Simulation summary

| formula | space group | case | theory | remark | result | experiment |
|---|---|---|---|---|---|---|
| PtAg₃ | Pm3̄m | at p = 4 GPa | LDA | - | lowest optical phonon frequency at Γ (imaginary shown as negative) 127.6 cm⁻¹ | - |
| TaVSn | Imma | at the lattice parameters of TaVGa | r²SCAN | - | lowest optical phonon frequency at Γ (imaginary shown as negative) 54.33 cm⁻¹ | - |
| CuPN₂ | I4̄2d | -2.4% axial strain in the [001] direction | GGA-PBEsol | - | lowest optical phonon frequency at Γ (imaginary shown as negative) 114.8 cm⁻¹; average high-frequency dielectric constant 6.823; long-wavelength index of refraction (isotropic average) 2.612; extraordinary minus ordinary refractive index -0.055 | - |
| ZnAgCu | I4mm | - | GGA-PBEsol | - | lowest optical phonon frequency at Γ (imaginary shown as negative) 128.4 cm⁻¹ | - |
| CsCuSe | Cmcm | +2.4% uniaxial strain along [100] | HSE | - | lowest optical phonon frequency at Γ (imaginary shown as negative) 21.92 cm⁻¹ | - |
| YPt₃Ga₄ | P4/mmm | - | GGA-PBEsol | - | lowest optical phonon frequency at Γ (imaginary shown as negative) 58.61 cm⁻¹ | - |
| CrB-type YSi | - | under biaxial strain of +3% in the (100) plane, other dimensions fixed | HSE | - | lowest optical phonon frequency at Γ (imaginary shown as negative) 145.5 cm⁻¹ | - |
| CsLiCdS2 | I-4m2 | - | GGA-PBEsol | - | lowest optical phonon frequency at Γ (imaginary shown as negative) 50.88 cm⁻¹; average high-frequency dielectric constant 4.749; long-wavelength index of refraction (isotropic average) 2.179; extraordinary minus ordinary refractive index -0.141 | - |
| RbCaSbI6 | P312 | -0.75% biaxial strain in the (0001) plane | SG4 | - | lowest optical phonon frequency at Γ (imaginary shown as negative) 15.58 cm⁻¹ | - |
| BaSrSe₂O₆ | R3̄ | - | r²SCAN | - | lowest optical phonon frequency at Γ (imaginary shown as negative) 71.10 cm⁻¹ | - |
| MnSi₂ | P6₄22 | - | GGA-PBEsol | - | lowest optical phonon frequency at Γ (imaginary shown as negative) 105.1 cm⁻¹ | - |
| KHI2 | I4/mcm | - | GGA-PBEsol | - | lowest optical phonon frequency at Γ (imaginary shown as negative) 26.21 cm⁻¹; average high-frequency dielectric constant 3.662; long-wavelength index of refraction (isotropic average) 1.914; extraordinary minus ordinary refractive index -0.307 | - |
| Ti₂AgAl₃ | Cmmm | under biaxial strain of +1.5% in the (010) plane, other dimensions fixed | EAM (force field) | doubtful: it relaxed to a cell whose proportions differ from the given one's by over 8% | lowest optical phonon frequency at Γ (imaginary shown as negative) 91.04 cm⁻¹ | - |
| AgInSe₂ | R3̄m | (112̄0) in-plane biaxial strain of +1.5% | MACE-MPA-0 (machine-learned potential) | - | lowest optical phonon frequency at Γ (imaginary shown as negative) 33.84 cm⁻¹ | - |
| ordered CdS₀.₂₅Se₀.₇₅ | R3m | (0001) in-plane biaxial strain of -1% | GGA-PBEsol | - | lowest optical phonon frequency at Γ (imaginary shown as negative) 27.00 cm⁻¹ | - |
| ScSeF | C2/m | +2.25% biaxial strain in the (001) plane, other dimensions held | r2SCAN+D3(BJ) | - | lowest optical phonon frequency at Γ (imaginary shown as negative) 85.91 cm⁻¹ | - |
| ordered Sn₀.₁₂₅Ge₀.₁₂₅Si₀.₇₅ | Pmm2 | - | LDA | - | lowest optical phonon frequency at Γ (imaginary shown as negative) 68.07 cm⁻¹ | - |
| SnGeSeTe | P2₁/m | +2% strain along the [010] axis, no transverse cell relaxation | r2SCAN+rVV10 | - | lowest optical phonon frequency at Γ (imaginary shown as negative) 27.54 cm⁻¹ | - |
| CsCl-type IrAl | - | under biaxial strain of +2.25% in the (110) plane, other dimensions fixed | HSE | - | lowest optical phonon frequency at Γ (imaginary shown as negative) 243.5 cm⁻¹ | - |
| In₂TlAl₂Sb₅ | Imm2 | at p = 1.5 GPa | r²SCAN | - | lowest optical phonon frequency at Γ (imaginary shown as negative) 22.98 cm⁻¹ | - |
| ZnRhF6 | R-3 | +0.8% biaxial strain in the (0001) plane | r²SCAN | - | lowest optical phonon frequency at Γ (imaginary shown as negative) 134.1 cm⁻¹ | - |
| tetragonal KN₃ | I4/mcm | - | SG4 | - | lowest optical phonon frequency at Γ (imaginary shown as negative) 85.88 cm⁻¹; average high-frequency dielectric constant 2.525; long-wavelength index of refraction (isotropic average) 1.589; extraordinary minus ordinary refractive index -0.232 | electronic permittivity = 2.3, size of the birefringence = 0.14 (at 589 nm, approximate value) |
| TiIrCoAl | F-43m | - | SevenNet-l3i5 (machine-learned potential) | - | lowest optical phonon frequency at Γ (imaginary shown as negative) 103.8 cm⁻¹ | - |
| C15 TiCo₂ | Fd3̄m | - | EAM (force field) | - | lowest optical phonon frequency at Γ (imaginary shown as negative) 64.55 cm⁻¹ | - |
| B₅P₂As₂Sb | Imm2 | - | GGA-PBEsol | - | lowest optical phonon frequency at Γ (imaginary shown as negative) 129.5 cm⁻¹; directionally averaged lattice thermal conductivity κL at 300 K 140.4 W/(m K); Tr(κL)/3 at 300 K with zero isotopic mass variance 154.7 W/(m K) | - |
| CsAlSeS | Ama2 | - | GGA-PBEsol | - | lowest optical phonon frequency at Γ (imaginary shown as negative) 28.25 cm⁻¹; average high-frequency dielectric constant 3.540; long-wavelength index of refraction (isotropic average) 1.881 | - |
| MgCd₃S₂Se₂ | R3m | at the lattice parameters of MgPb₃S₂Se₂ | r²SCAN | - | lowest optical phonon frequency at Γ (imaginary shown as negative) -51.30 cm⁻¹ | - |
| SrZrN₂ | P4/nmm | at the lattice parameters of SrTiN₂ | PET-OMat-S (machine-learned potential) | - | lowest optical phonon frequency at Γ (imaginary shown as negative) 114.3 cm⁻¹ | - |
| Sc₄C₂SbAs | P6̄m2 | - | PET-OMat-S (machine-learned potential) | - | lowest optical phonon frequency at Γ (imaginary shown as negative) 71.56 cm⁻¹ | - |
| InAl2B2N5 | Imm2 | +3% uniaxial strain along [001] | r²SCAN | - | lowest optical phonon frequency at Γ (imaginary shown as negative) 129.4 cm⁻¹ | - |
| Co2P2O7 | C2/m | - | HISS | - | lowest optical phonon frequency at Γ (imaginary shown as negative) 103.1 cm⁻¹ | - |
| Co₃GaAl₂ | P4/mmm | - | HSEsol | - | lowest optical phonon frequency at Γ (imaginary shown as negative) 161.1 cm⁻¹ | - |